As₄BrFrO₆ (space group P6/mmm, hexagonal); r2SCAN+rVV10; ΔH_f: -1.4 eV/atom
AgAu₅ (space group P6̄2m, hexagonal); TM (remark: doubtful: it includes the strain energy of another functional's geometry); ΔH_f: 0.0 eV/atom
Sc2Pd8As (space group P4/mmm); r²SCAN; ΔH_f: -0.8 eV/atom
Ag₂NiZn₃ (space group P4/mmm, tetragonal); PBEsol; ΔH_f: -0.1 eV/atom
As₂Mg₃PRbZn (space group Pmm2, orthorhombic); PET-OMAD-S (machine-learned potential); ΔH_f: -0.6 eV/atom
AsBiGe₂Te₅ (space group Cm, monoclinic); optB88-vdW (remark: doubtful: it includes the strain energy of another functional's geometry); ΔH_f: 0.0 eV/atom
Hf₂OZr₂ (space group P4/mmm, tetragonal); r²SCAN; ΔH_f: -1.2 eV/atom
AlNbRhRu (space group I4̄m2, tetragonal); r²SCAN; ΔH_f: -0.7 eV/atom